Calculations on hexagonal RaPdHg (space group P63/mmc) with r²SCAN yield a total magnetic moment of 0.00 μB/formula unit.
With r²SCAN, we obtain for trigonal Ce2ONCl (space group P3m1) a magnetic moment per formula unit of 0.00 μB.
With r²SCAN+rVV10, we obtain for orthorhombic Ca5Ga2Sb6 (space group Pbam) a total magnetic moment per formula unit of 0.00 μB.
With r²SCAN, we obtain for VMnCo2 (space group Fm-3m) a net magnetic moment of 5.9 μB per formula unit.
Calculations on cubic PbIn2O4 (space group Fd-3m) with r²SCAN yield a total spin moment of 0.00 μB/formula unit.
Calculations on tetragonal Ba2CuFeO3S (space group P4/nmm) with r²SCAN (remark: another spin order may be lower) yield a magnetic moment per formula unit of 4.89 μB.
With r²SCAN, we obtain for Ti2VMo2Tc2 (space group R-3m) a magnetic moment of 0.00 μB/formula unit.
With r²SCAN, we obtain for triclinic CoNi5Ir (space group P1) a total spin moment of 6.45 μB/formula unit.
Calculations on orthorhombic La3Ru (space group Pnma) with r²SCAN yield a total magnetic moment of 0.00 μB/formula unit.
With r²SCAN, we obtain for tetragonal tungsten bronze Ba3Ta5O15 a total magnetic moment per formula unit of 0.00 μB.
Calculations on CaCu5-type YCo5 with LDA yield a magnetic moment per formula unit of 6.45 μB.
Calculations on monoclinic Cu2SnPS4F (space group P2) with r²SCAN+rVV10 yield a total magnetic moment of 0.00 μB per formula unit.
Calculations on SmFeO3 (space group R3c) with r²SCAN (remark: 4f moments left out) yield a total spin moment of 0.00 μB/formula unit.
Calculations on GdNi (space group Cmcm) with LAK yield a magnetic moment of 7.53 μB per formula unit.
Calculations on monoclinic Na3TbHfO5 (space group P2/c) with r²SCAN (remark: 4f moments left out) yield a magnetic moment of 0.00 μB per formula unit.
Calculations on triclinic N2O4 (dinitrogen tetraoxide) (space group P-1) with r²SCAN+rVV10 yield a total magnetic moment of 0.00 μB per formula unit.